Computed values

Calculations on Ba2RhC2 (space group P-3m1, trigonal) with r²SCAN yield a shortest C–C distance of 1.30 angstrom, a dNN(Rh–C) of 2.01 angstrom and a dNN(Ba–C) of 2.98 angstrom.
With r²SCAN, we obtain for V5Fe4Co (space group P4/mmm, tetragonal) a dNN(V–Co) of 2.51 angstrom and a dNN(V–Fe) of 2.51 angstrom.
Calculations on Hf6NbIn5 (space group Cmmm, orthorhombic) with r²SCAN yield a dNN(Hf–Nb) of 2.99 angstrom and a dNN(Hf–In) of 3.00 angstrom.
With r²SCAN, we obtain for Ba8RhAg2Au (space group P2/m, monoclinic) a dNN(Ba–Rh) of 3.06 angstrom, a dNN(Ba–Au) of 3.27 angstrom and a dNN(Ba–Ag) of 3.34 angstrom.
Calculations on Sr2Ni3F10 (space group C2/m, monoclinic) with r²SCAN+U yield a dNN(Ni–F) of 1.94 angstrom and a dNN(Sr–F) of 2.46 angstrom.
Calculations on Hf3MoFe8 (space group R3m, rhombohedral) with r²SCAN yield a shortest Fe–Fe distance of 2.45 angstrom, a dNN(Hf–Fe) of 2.82 angstrom and a dNN(Mo–Fe) of 2.87 angstrom.
Calculations on Mg2MnB6 (space group Pbam, orthorhombic) with r²SCAN yield a shortest B–B distance of 1.71 angstrom, a dNN(Mn–B) of 2.20 angstrom and a dNN(Mg–B) of 2.40 angstrom.
Calculations on MgAu4 (space group Imma, orthorhombic) with r²SCAN yield a shortest Au–Au distance of 2.76 angstrom and a dNN(Mg–Au) of 2.81 angstrom.
Calculations on MnTiTe4 (space group C2/m, monoclinic) with r²SCAN+rVV10 yield a dNN(Mn–Te) of 2.72 angstrom and a dNN(Ti–Te) of 2.74 angstrom.
With r²SCAN+rVV10, we obtain for BiHgCl3 (space group P-1, triclinic) a dNN(Hg–Cl) of 2.63 angstrom and a dNN(Bi–Cl) of 2.64 angstrom.
Calculations on MoPt9In2 (space group P4/mmm, tetragonal) with r²SCAN yield a dNN(Mo–Pt) of 2.74 angstrom, a shortest Pt–Pt distance of 2.74 angstrom and a dNN(Pt–In) of 2.82 angstrom.
Calculations on Mg2Zn3Ga4 (space group Fmmm) with r²SCAN yield a shortest Zn–Zn distance of 2.55 angstrom, a shortest Ga–Ga distance of 2.59 angstrom and a dNN(Mg–Zn) of 3.02 angstrom.
With r²SCAN, we obtain for Cr2N (space group P2/c, monoclinic) a dNN(Cr–N) of 1.99 angstrom.
Calculations on SrP2O6 (space group P21/c, monoclinic) with r²SCAN yield a dNN(P–O) of 1.47 angstrom and a dNN(Sr–O) of 2.44 angstrom.
Calculations on Y2Pt4Ga3Si (space group P-4m2, tetragonal) with r²SCAN yield a dNN(Pt–Ga) of 2.45 angstrom, a dNN(Pt–Si) of 2.47 angstrom and a dNN(Y–Pt) of 3.16 angstrom.
With r²SCAN+rVV10, we obtain for Cs2TcBr5Cl (space group I4mm, tetragonal) a dNN(Tc–Cl) of 2.37 angstrom, a dNN(Tc–Br) of 2.52 angstrom and a dNN(Cs–Br) of 3.73 angstrom.
With r²SCAN, we obtain for SrPd9Ge2 (space group I41/amd, tetragonal) a dNN(Pd–Ge) of 2.57 angstrom, a shortest Pd–Pd distance of 2.69 angstrom and a dNN(Sr–Pd) of 3.30 angstrom.
Calculations on PrPt (space group Cmcm, orthorhombic) with r²SCAN yield a shortest Pt–Pt distance of 2.98 angstrom and a dNN(Pr–Pt) of 3.01 angstrom.
Calculations on HfNb2C3 (space group Immm) with r²SCAN yield a dNN(Nb–C) of 2.25 angstrom and a dNN(Hf–C) of 2.26 angstrom.
With r²SCAN, we obtain for Mg4Ag5Ga2 (space group C2/m) a dNN(Ag–Ga) of 2.70 angstrom and a dNN(Mg–Ag) of 2.80 angstrom.
With r²SCAN, we obtain for Mg2AuIn8 (space group P4/mmm, tetragonal) a dNN(Au–In) of 2.87 angstrom, a dNN(Mg–In) of 3.18 angstrom and a shortest In–In distance of 3.20 angstrom.
With r²SCAN+U+rVV10, we obtain for K3CoCl5 (space group I4/mcm, tetragonal) a dNN(Co–Cl) of 2.26 angstrom and a dNN(K–Cl) of 3.06 angstrom.
With r²SCAN, we obtain for RhPd14Pt (space group Amm2, orthorhombic) a shortest Pd–Pd distance of 2.75 angstrom, a dNN(Rh–Pd) of 2.75 angstrom and a dNN(Pd–Pt) of 2.76 angstrom.
Calculations on FeC6O3SCl2 (space group P-1, triclinic) with r²SCAN+rVV10 yield a dNN(C–O) of 1.14 angstrom, a shortest C–C distance of 1.38 angstrom, a dNN(C–Cl) of 1.71 angstrom, a dNN(Fe–C) of 1.76 angstrom and a dNN(C–S) of 1.77 angstrom.